| Compound | Space group | Case | Method | Remark | Result | experiment |
|---|---|---|---|---|---|---|
| Ga2Al3O8 | C2/m | - | r2SCAN meta-GGA | - | rms displacement along one axis at 0 K (Ga) 0.037 Å; rms displacement along one axis at 0 K (Al) 0.044 Å; rms displacement along one axis at 0 K (O) 0.051 Å | - |
| SrPdTe | F-43m | - | rVV10 | - | lowest optical phonon at the zone centre (negative if imaginary) 70.16 cm⁻¹ | - |
| MgCu2Si2 | I4/mmm | - | r2SCAN meta-GGA | - | mean Bader charge (Mg) 1.66 e; mean Bader charge (Cu) -0.28 e; mean Bader charge (Si) -0.55 e | - |
| BiCu2AlSe4 | I-42m | - | r2SCAN and r2SCAN+rVV10 | - | electronic permittivity 9.73; ionic permittivity 3.94; refractive index 3.12; birefringence 0.288; reflectance below the gap 0.265; electronic polarisability 34.3 Å³ per formula unit | - |
| Mo2N | I41/amd | (110) surface, ending in Mo2N over Mo2N | r2SCAN meta-GGA | - | work function 4.09 eV | Mo2N (phase not stated): work function = 5.33 eV |
| YIr2GaB | Cmcm | Ir-193 Mossbauer data | r2SCAN meta-GGA | - | isomer shift against Ir metal (Ir) 0.46 mm/s | - |
| La4Co3O10 | P21/c | - | r2SCAN+U | - | calculated whole band gap of the insulating spin 1.80 eV | - |
| Na2PdIn8 | P4/mmm | - | r2SCAN meta-GGA | - | absorption of a small sphere in water (400 to 700 nm) 8.1 μm²/μm³; absorption of a small sphere in water (700 to 1350 nm) 2.1 μm²/μm³ | - |
| 2H-LiTaSe2 | - | - | r2SCAN+rVV10, Reuss's bound at 300 K | - | Reuss bulk modulus at 300 K by r2SCAN 72.6 GPa | - |
| luzonite Ga3AlAs4 | P-43m | at 300 K | r2SCAN meta-GGA | - | lattice thermal conductivity 36 W/(m K); isotopically pure lattice thermal conductivity 36 W/(m K); lattice thermal conductivity in 100 nm grains 13 W/(m K); lattice thermal diffusivity 21 mm²/s; isochoric heat capacity 1.67 MJ/(m³ K); heat capacity weighted anharmonic linewidth percent of frequency 0.36 | - |
| LaY4Al5(110) | P4/mmm | 10.2 Å film | r2SCAN+SOC | - | density of states within about 0.2 eV of the Fermi level 0.500 states/eV per atom | - |
| GdO2 | C2/m | - | HSE06 hybrid DFT | - | electronic permittivity 3.83; refractive index 1.96; birefringence 0.099; reflectance below the gap 0.105; electronic polarisability 4.68 Å³ per formula unit | - |
| Ag2ZnSiO4 | Pc | - | r2SCAN, without spin-orbit coupling, at 300 K | - | density-of-states mass of the electrons 0.35 mₑ; density-of-states mass of the holes 12.77 mₑ | - |
| GdPt4In | F-43m | - | r2SCAN meta-GGA | - | shear modulus 59 GPa; Young's modulus 160 GPa | - |
| Ca2PtGa7 | P-4m2 | - | r2SCAN meta-GGA | - | unscreened plasma energy of free electrons 5.04 eV; least unscreened plasma energy over polarisations 3.09 eV; lowest plasmon 13.74 eV; plasmonic quality −ε1/ε2 at 633 nm 0.01; sunlight absorbed by an opaque piece 38 %; daylight through a 10 nm film 15 % | - |
| Cu (100) on top of NdTe (100) | - | - | r2SCAN+rVV10 | - | work of separation 1.67 J/m²; shortest distance across 2.69 Å; contact potential 1.53 eV | - |
| TlInS2-III | P63/mmc | holes | HSE06 + SOC | - | Seebeck coefficient at 900 K (doping 1e+18 per cm³) 400 μV/K; Seebeck coefficient at 900 K (doping 1e+19 per cm³) 397 μV/K; Seebeck coefficient at 900 K (doping 1e+20 per cm³) 207 μV/K | - |
| Cu6ZnSi | P-6m2 | - | r2SCAN meta-GGA | - | resistivity times mean free path along worst axis 11.1 ×10⁻¹⁶ Ω m² | - |
| zinc blende magnesium telluride | - | - | r2SCAN meta-GGA | - | energy of formation -1.06 eV per atom | MgTe (wurtzite (B4), P63mc): formation enthalpy = -208 kJ/mol (298 K) |
| InSb (110) on top of ZnSnP2 (110) | - | - | r2SCAN+rVV10 | - | work of separation 0.83 J/m²; shortest distance across 2.54 Å; interface dipole -0.62 eV | - |
| MgSn3S2Se2 | R-3m | - | PET-OMAD-S (machine-learned potential) | - | shear modulus (Hill average) 22.94 GPa; Young's modulus (Hill average) 60.71 GPa; elastic constant C11 80.80 GPa; elastic constant C12 34.23 GPa; elastic constant C13 51.31 GPa; elastic constant C33 85.60 GPa | - |
| V4SiTe8 | F-43m | - | r2SCAN + SOC | - | orbital moments (spins along a, V) -0.024 μB | - |
| non-crystalline (Al2O3)0.439(ZrO2)0.36(TiO2)0.201 | - | - | r2SCAN+rVV10 | a learned potential made the glass | harmonic heat capacity (500 K) 0.787 J/(g K); harmonic heat capacity (600 K) 0.823 J/(g K) | - |
| CdSbAt | P21/m | - | r2SCAN+rVV10 | - | gap slope with pressure 413 meV/GPa; calculated gap slope with log volume -5.33 eV; calculated least direct gap slope with log volume -5.33 eV; hydrostatic bulk modulus 12.9 GPa | - |
| non-crystalline (HfO2)0.601(Y2O3)0.156(SiO2)0.243 | - | - | r2SCAN+rVV10 | a learned potential made the glass | density 7.003 g/cm³; Young's modulus 120.033 GPa; mean coordination of the cations 6.019; mean bond length 2.106 Å; formation energy -3.615 eV/atom | - |
| K2SI3Br3 | Fmm2 | - | PBE0 | - | calculated band gap 1.90 eV | - |
| WNi2 | Cmcm | - | PBEsol+DMFT | - | largest lasting moment of a d shell in the paramagnet 0.030 μB; largest instantaneous moment of a d shell 1.046 μB; mass enhancement of the quasiparticles 1.193 | - |
| C7H7BrO2 | P21 | - | r2SCAN+rVV10 | - | nearest neighbours (C–H) 1.08 Å; nearest neighbours (C–O) 1.20 Å; nearest neighbours (C–Br) 1.98 Å | - |
| CdTe (110)/cubic ZrO2 (111), fit 2 | - | - | r2SCAN+rVV10 with HSE06 band edges | - | valence offset (film less substrate) 2.66 eV; conduction offset (film less substrate) -1.04 eV | - |
| TaNi2Al | Fm-3m | - | PET-OMat-S (machine-learned potential) | - | shear modulus (Hill average) 53.37 GPa; Young's modulus (Hill average) 146.7 GPa; elastic constant C11 235.5 GPa; elastic constant C12 174.5 GPa; elastic constant C44 77.57 GPa; Poisson's ratio (Hill average) 0.374 | - |
| CuMg9O10(30-1) | C2/m | CuMg9O10-terminated, with CuMg9O10 beneath | r2SCAN meta-GGA | - | outer atoms move out from slab middle (Mg) -0.01 Å; outer atoms move out from slab middle (Cu) 0.14 Å | - |
| Cu2Al2TeS3 | C2 | vanadium-for-copper substitution | r2SCAN with HSE06 band edges | - | zero phonon line (hole capture at charge 0) 1.69 eV; relaxation energy (hole capture at charge 0) 0.54 eV; mean phonon energy (hole capture at charge 0) 26 meV; lower bound on the Huang Rhys factor (hole capture at charge 0) 21.2; classical barrier to nonradiative capture (hole capture at charge 0) 0.61 eV; emission peak if radiative (hole capture at charge 0) 1.15 eV | - |